[PBEsol] Ni2PtAu9 (C2/m): unit cell volume = 380.2 Å³, number of atoms in the cell = 24, volume per atom = 15.84 Å³
[PBE+D3] chalcopyrite SnZnAs2: unit cell volume (Z = 4) = 403.5 Å³, volume per atom = 25.22 Å³
[PET-OMat-S (machine-learned potential)] rhombohedral Cs2GeCl3I3 (R3m): unit cell volume (hexagonal axes, 27 atoms) = 1119 Å³, volume per atom = 41.43 Å³
[r2SCAN] orthorhombic ZnFr2Te2 (Ibam): unit cell volume (Z = 4) = 903.3 Å³
[PBEsol] tetragonal CoNb4Ge (P4/mcc): unit cell volume = 191.5 Å³, number of atoms in the cell = 12
[AM05] beta-Ga2O3 (C2/m): unit cell volume = 214.9 Å³, number of atoms in the cell = 20
[HSE06+D3] Mg2GeSe4 (Pnma): unit cell volume = 636.2 Å³, number of atoms in the cell = 28
[r2SCAN+rVV10] Hg2Cd2ZnTe5 (I-4m2): unit cell volume = 668.0 Å³, number of atoms in the cell = 20, volume per atom = 33.40 Å³
[PBE+U] monoclinic MnTi3Tl2O9 (C2/m): unit cell volume = 858.6 Å³, number of atoms in the cell = 60, volume per atom = 14.31 Å³
[r2SCAN] orthorhombic Rb2PtC4N4 (Imma): unit cell volume (44 atoms) = 928.4 Å³, volume per atom = 21.10 Å³
[r2SCAN] trigonal ordered Cd0.125Zn0.875S (P3m1): unit cell volume = 323.8 Å³, number of atoms in the cell = 16, volume per atom = 20.24 Å³
[PET-OMat-S+D3(BJ) (machine-learned potential)] monoclinic Al3Y2B3N8 (Pm): unit cell volume (Z = 1) = 162.9 Å³, volume per atom = 10.18 Å³